First-principles data

Crystal	Symmetry	Theory	Result
monoclinic Cu2ZnSiTeS3	Cm	r²SCAN	C46 -1.7 GPa
tetragonal CaNiGe3	I4mm	r²SCAN	C11 130 GPa; C12 66.3 GPa; C13 64.3 GPa; C33 145 GPa; C44 43.8 GPa; C66 40.6 GPa
triclinic CoAu2(CN)8·8H2O	P-1	r2SCAN+rVV10	C11 21.7 GPa; C12 13.9 GPa; C13 18.0 GPa; C22 26.0 GPa; C23 17.6 GPa; C33 76.0 GPa
Na2SrZnSb2	Pmc21	r2SCAN+rVV10	C11 72.9 GPa; C12 20.4 GPa; C13 21.1 GPa; C22 55.2 GPa; C23 22.0 GPa; C33 56.2 GPa